| formula | space group | case | method | remark | result |
|---|---|---|---|---|---|
| Zr2OsSi2 | P4/mbm | - | r2SCAN | - | interband ε2 (0.5 eV) 25; interband ε2 (0.75 eV) 21; interband ε2 (1 eV) 25; interband ε2 (1.25 eV) 26; interband ε2 (1.5 eV) 24; interband ε2 (2 eV) 23 |
| SrCa₂Au₂ intermetallic | P4/mbm, tetragonal | - | r2SCAN | - | electrons per atom (filled shells, Au 5d) 9.9; band centre from the Fermi level (filled shells, Au 5d) -4.71 eV |
| ordered RuSb₀.₅As₁.₅ | Pm, monoclinic | holes | r2SCAN + spin-orbit coupling | The undoped crystal's own electrons and holes change the coefficient by 10 μV/K or more up to 10¹⁹ per cm³ at 600 K and up to 10²⁰ at 900 K, and the second set's often at heavier doping and lower temperature too. Those values hang on the gap, and on giving electrons and holes the same relaxation time. r2SCAN usually makes a gap too narrow. HSE06 gives these bands a gap of 0.64 eV | Seebeck coefficient at 300 K (doping 1e+18 per cm³) 527 μV/K; Seebeck coefficient at 300 K (doping 1e+19 per cm³) 343 μV/K; Seebeck coefficient at 300 K (doping 1e+20 per cm³) 178 μV/K; Seebeck coefficient at 300 K (doping 1e+21 per cm³) 63 μV/K |
| Sc₂Ni₃Pt₃ intermetallic | Pmmm, orthorhombic | - | r2SCAN | - | states at Fermi level with spin-orbit coupling 0.54 per eV per atom; cohesive energy with spin-orbit coupling 5.43 eV/atom |